r2SCAN predicts that Nb2CN in Cmc21 has a volume of the unit cell of 178.9 Å³ and a number of formula units Z of 4.
r2SCAN gives Nb11Mo in Immm a unit cell volume of 426.9 Å³ and a number of atoms in the cell of 24.
SevenNet-l3i5 (machine-learned potential) predicts that Ti2Nb2MoNi in P4mm has a unit cell volume (Z = 1) of 96.34 Å³ and a volume per atom of 16.06 Å³.
MACE-MPA-0 (machine-learned potential) predicts that B$_4$Al$_2$N$_5$P in P3m1 has a unit-cell volume (Z = 1) of 107.3 Å³ and a volume per atom of 8.940 Å³.
MACE-MPA-0 (machine-learned potential) gives GaTlPAs in Pmm2 a conventional cell volume of 102.6 Å³ and a number of atoms in the cell of 4.
HSE06 gives In$_3$Se in R$\bar{3}$m a conventional cell volume (hexagonal axes) of 323.6 Å³ and a number of atoms in the cell of 12.
r2SCAN predicts that InLaF$_6$ in Fm$\bar{3}$m has a unit-cell volume of 684.6 Å³ and a number of formula units Z of 4.
r2SCAN+rVV10 gives In$_3$Ir$_2$Ba in P6/mmm a unit-cell volume of 139.3 Å³, a number of formula units Z of 1 and a volume per atom of 23.21 Å³.
rev-vdW-DF2 gives SnZrSe$_4$ in P2/m a cell volume (Z = 1) of 159.5 Å³.
r2SCAN+rVV10 predicts that TlLuS2 in R-3m has a cell volume (hexagonal axes) of 295.0 Å³ and a number of atoms in the cell of 12.
PBE gives SrS2O7 in C2/c a unit-cell volume of 695.6 Å³, a number of atoms in the cell of 40 and a volume per atom of 17.39 Å³.
HSE03 gives ZrNb3C4 in Cmmm a cell volume (Z = 2) of 183.3 Å³.
PBE predicts that Au$_5$Eu in P6/mmm has a conventional cell volume of 129.3 Å³, a number of formula units Z of 1 and a volume per atom of 21.55 Å³.
r2SCAN+D3(BJ) predicts that ScSbSe$_3$ in Cm has a conventional cell volume of 253.6 Å³ and a number of atoms in the cell of 10.
HSE06 gives Li$_5$SiP$_3$ in P2$_1$/c a unit cell volume (Z = 4) of 546.5 Å³.
MACE-MPA-0 (machine-learned potential) predicts that SnInLi$_6$ in P$\bar{6}$m2 has a unit cell volume of 152.4 Å³, a number of formula units Z of 1 and a volume per atom of 19.04 Å³.
PBEsol predicts that Fe$_2$TiC in Fm$\bar{3}$m has a unit cell volume (Z = 4) of 150.9 Å³.
LDA gives SnCu in R-3m a volume of the conventional unit cell (hexagonal axes) of 105.3 Å³ and a number of formula units Z of 3.
PBEsol gives CuTa$_5$ in P4/mmm a unit cell volume of 99.88 Å³ and a number of atoms in the cell of 6.
PBEsol predicts that YLaLi$_2$S$_4$ in I$\bar{4}$m2 has a unit cell volume (16 atoms) of 344.9 Å³ and a volume per atom of 21.56 Å³.
r2SCAN predicts that NbTi$_2$CN$_2$ in P6$_3$mc has a unit-cell volume of 242.2 Å³ and a number of formula units Z of 4.
SevenNet-l3i5 (machine-learned potential) gives CdCa$_2$O$_3$ in C2/c a cell volume (24 atoms) of 335.1 Å³.
PBE predicts that MgO in Fm-3m has a volume of the unit cell (8 atoms) of 76.60 Å³.
rev-vdW-DF2 predicts that AgTe in Pmmn has a cell volume V (4 atoms) of 101.8 Å³.
r2SCAN gives Pt$_5$Co$_3$ in Pmm2 a cell volume V (Z = 1) of 111.5 Å³.
r2SCAN+rVV10 predicts that SnNi$_3$ in P6$_3$/mmc has a conventional cell volume of 99.15 Å³, a number of formula units Z of 2 and a volume per atom of 12.39 Å³.
PBE predicts that ordered Mg$_{0.2}$Cd$_{0.2}$Zn$_{0.6}$O in R3m has a cell volume (hexagonal axes, 30 atoms) of 395.8 Å³ and a volume per atom of 13.19 Å³.
PBE predicts that Ni$_2$Au in I4/mmm has a cell volume (6 atoms) of 79.12 Å³.
LDA gives ordered MgSe$_{0.5}$S$_{0.5}$ in P$\bar{4}$m2 a unit cell volume (4 atoms) of 95.88 Å³.
r2SCAN gives TlKH$_2$F$_4$ in I422 a unit-cell volume (16 atoms) of 230.9 Å³.
PBEsol predicts that A15 AuTa$_3$ in Pm$\bar{3}$n has a cell volume (Z = 2) of 138.7 Å³.
HSE06 gives SnIrFe$_6$ in C2/m a volume of the unit cell (16 atoms) of 221.3 Å³.